Formula & Space group & Theory & Result \\
\hline
α-Al2O3 & R-3c & r²SCAN & cell volume V (hexagonal axes, Z = 6) 255.0 Å³; volume per atom 8.500 Å³ \\
BaLi₂Te₂ & P-3m1 & r2SCAN+rVV10 & unit cell volume 156.0 Å³; number of atoms in the cell 5; volume per atom 31.20 Å³ \\
ZnBe4O5 & Pna21 & HSE & cell volume 306.0 Å³; number of atoms in the cell 40 \\
zircon-type YbAsO₄ & - & HSE & unit cell volume (24 atoms) 300.3 Å³ \\
GdTa3O9 & P21/m & r²SCAN & unit cell volume 326.8 Å³; number of formula units Z 2; volume per atom 12.57 Å³ \\
Zr₂InScB₄ & Cmmm & HISS & unit-cell volume (Z = 2) 234.3 Å³; volume per atom 14.64 Å³ \\
Li & Im-3m & r²SCAN & cell volume (2 atoms) 42.10 Å³ \\
Zn₁₀PtNi & Imm2 & PET-OMat-S (machine-learned potential) & volume of the unit cell 338.6 Å³; number of atoms in the cell 24 \\